Computed values

Tl2HfZrS4Cl2 [Pm] by HSE (remark: doubtful: two programs disagree under PBEsol) → conventional-cell β 104.6 degrees